KAu3S2 [P-3m1]
functional: HSEsol
calculated least direct gap: 2.54 eV
density: 7.20 g/cm³
energy above competing phases: 1 meV/atom